DFT results

YAlN₂ (No. 166) | PET-MAD-S 1.6 (machine-learned potential) | unit cell volume (hexagonal axes) 136.6 Å³ | number of atoms in the cell 12
Li₂SiSeS₂ (No. 9) | LC-ωPBE | volume of the conventional unit cell 483.9 Å³ | number of atoms in the cell 24